compound  space group  method  result
PbMn2O6  P-31m  r2SCAN meta-GGA  unit cell volume 96.30 Å³; number of formula units Z 1; volume per atom 10.70 Å³
aluminum carbide Al2C  #164  r2SCAN meta-GGA  unit cell volume (6 atoms) 88.80 Å³
In7SnPb intermetallic  #149  DFT-LDA  unit cell volume (Z = 1) 229.0 Å³; volume per atom 25.45 Å³
3R-MoSSe  R3m  DFT-LDA  unit cell volume (hexagonal axes) 161.5 Å³; number of atoms in the cell 9
sodium manganese tin telluride Na2MnSnTe4  #8  DFT (PBE)  unit cell volume (16 atoms) 474.4 Å³
titanium oxynitrate  #11  r²SCAN+rVV10  unit cell volume (20 atoms) 240.2 Å³
tin tungsten telluride SnWTe4  #187  rev-vdW-DF2  unit cell volume (6 atoms) 170.6 Å³
antiperovskite InLu3N  -  BEEF-vdW  unit cell volume 104.0 Å³; number of formula units Z 1; volume per atom 20.80 Å³
Sr3YFe4Sn12  Pm-3n  r2SCAN meta-GGA  unit cell volume (Z = 2) 956.4 Å³
Ga3SmK3B12S12I  #182  revPBE  unit cell volume 1429 Å³; number of atoms in the cell 64
calcium zirconium titanium oxide Ca2ZrTiO6  #225  TPSS  unit cell volume 512.7 Å³; number of atoms in the cell 40
Au2CuGa intermetallic  #123  DFT (PBEsol)  unit cell volume 60.63 Å³; number of formula units Z 1
strontium calcium tin oxide SrCaSnO4  #63  DFT (PBEsol)  unit cell volume 399.6 Å³; number of formula units Z 4; volume per atom 14.27 Å³
Ga4Sb3P  #215  PET-OMat-S (machine-learned potential)  unit cell volume 220.6 Å³; number of formula units Z 1
wurtzite magnesium telluride  -  HSE06+D3  unit cell volume (4 atoms) 128.2 Å³
B1 thallous chloride  -  r2SCAN meta-GGA  unit cell volume (Z = 4) 266.6 Å³